- orthorhombic LaV₃SiBi (Amm2): r²SCAN net moment 0.71 μB/formula unit
- PtPdNi5 (Imm2): r²SCAN (remark: another spin order may be lower) magnetic moment per formula unit 4.50 μB
- rhombohedral RuNiLaBaO₆ (R3): PBEsol total magnetic moment per formula unit 0.00 μB
- cubic cadmium nickel oxide (CdNi₂O₄) (Fd3̄m): WC (remark: another spin order may be lower) total magnetic moment per formula unit 1.96 μB